HSEsol predicts that Ca3In2O6 [Pmc2_1] has a computed Eg^dir of 3.94 eV, a mass density of 5.22 g/cm³ and a formation energy with respect to competing phases of 30 meV per atom. DFT (r2SCAN) gives Ba2MgRuO6 [Fm-3m] (remark: not the ground state) a cell length a of 8.056 Å. GW (G₀W₀@r²SCAN) gives Sr3B2S6 [C2/c] a computed electronic band gap of 4.2 eV. r²SCAN with HSE06 band edges predicts that a Ti5Si3 contact on BeTe(110) (remark: this method failed a lab check: a barrier's change between two contacts on one III–V crystal; this method failed a lab check: a barrier's change between two nitrides or other such compounds on Si or Ge) has an n-type Schottky barrier of 1.34 eV and a p-type Schottky barrier of 1.06 eV. r²SCAN+U+rVV10 gives MgV2Br6 [C2/m] a magnitude of the V quadrupole coupling constant of 0.197 MHz and a highest-frequency V NQR line of 0.039 MHz. r²SCAN with HSE06 band edges predicts that a H interstitial (H_i) in BaNb2O6 [Pbam] (in the growth limit that most favours this defect) has an E_f(q = +1, EF = E_VBM) of -2.08 eV and an E_f(q = -1, EF = E_VBM) of 5.38 eV. r²SCAN+rVV10 gives NaNpI6 [R-3] a cohesive energy of 2.82 eV/atom, a mass density of 5.17 g/cm³ and a formation energy with SOC of -0.985 eV/atom. r²SCAN+rVV10 predicts that SrZnBi2 [I4/mmm] has a lightness in the CIE L*a*b* color space of 71, a colour parameter a* of -2, a yellowness (b*) of -12 and a colour coordinate C* (CIELAB) of 13. DFT (r2SCAN) predicts that double perovskite Ca2LaNbO6 has a principal EFG component Vzz at the Ca site of -3.23 ×10²¹ V/m², a Ca quadrupolar asymmetry parameter ηQ of 0.74, a magnitude of the Ca quadrupole coupling constant of 3.18 MHz, a highest-frequency Ca NQR line of 0.643 MHz, a principal EFG component Vzz at the La site of -16.3 ×10²¹ V/m² and a La quadrupolar asymmetry parameter ηQ of 0.67. DFT (LDA) gives In3AlAs2Sb2 [P-4m2] (on the lattice of In3AlP2Sb2) a computed electronic band gap of 0.2 eV. DFT-PBEsol gives Cd3InS4 [I-42m] an average volume per atom of 26 Å3/atom. PBEsol+DMFT at 600 K, paramagnetic predicts that Co2As2O5 [P-1] has a largest equal-time local moment along one axis in DMFT of 2.91 μ_B, a largest long-lived local moment along one axis in paramagnetic DMFT of 2.89 μ_B and a computed energy gap of the paramagnetic state from dynamical mean-field theory of 3.4 eV. DFT (r2SCAN) predicts that Mg4Pt7Si6 [Im-3m] has a density of states at the Fermi level of 0.13 per eV per atom. HSE06 + SOC predicts that holes in Mg2HgCdSe4 [I-42m] has a thermoelectric power at 300 K and a carrier density of 1e+18 cm⁻³ of 499 μV K⁻¹, a thermoelectric power at 300 K and a carrier density of 1e+19 cm⁻³ of 311 μV K⁻¹, a thermoelectric power at 300 K and a carrier density of 1e+20 cm⁻³ of 160 μV K⁻¹ and a thermoelectric power at 300 K and a carrier density of 1e+21 cm⁻³ of 57 μV K⁻¹. r²SCAN+rVV10 gives the (112) Cu2BeGeTe4 surface [I-4] (remark: may be polar) a γ_surf of 0.6 J m-2. r²SCAN+rVV10 predicts that Sn2Pt2S4TeSe3 [Cm] (remark: doubtful: it includes the strain energy of another functional's geometry) has a formation energy from the elements of -0.5 eV/atom.